DFT results

LDA predicts that Ca3Zn3BiSb2H3 in R3 has a volume of the unit cell (hexagonal axes, 36 atoms) of 671.4 Å³ and a volume per atom of 18.65 Å³.

PBEsol gives Au₄InAgSn₆ intermetallic in P3m1, No. 156 a volume of the unit cell of 281.6 Å³, a number of atoms in the cell of 12 and a volume per atom of 23.46 Å³.

HSE06 predicts that scandium manganese carbide (ScMnC₂) in P4/nmm, No. 129 (remark: doubtful) has a volume of the conventional unit cell of 90.24 Å³, a number of atoms in the cell of 8 and a volume per atom of 11.28 Å³.

HSE06 gives ordered Mg₀.₅Zn₀.₅PbTe₂ in I4̄, No. 82 a conventional cell volume of 620.3 Å³ and a number of atoms in the cell of 16.

HSE06 gives CaLa2SiN in P4/mmm a conventional cell volume (Z = 1) of 120.2 Å³ and a volume per atom of 24.04 Å³.

r²SCAN gives gadolinium osmium hydride (GdOsH₆) in P2/c, No. 13 a unit cell volume of 136.0 Å³ and a number of formula units Z of 2.

PET-MAD-S 1.6 (machine-learned potential) predicts that Zr₄GeP₇ in Pm, No. 6 has a unit cell volume of 205.2 Å³, a number of atoms in the cell of 12 and a volume per atom of 17.10 Å³.

rigid-ion Morse (force field) predicts that ilmenite-type ZnGeO3 in R-3 has a unit cell volume (hexagonal axes) of 291.8 Å³ and a number of formula units Z of 6.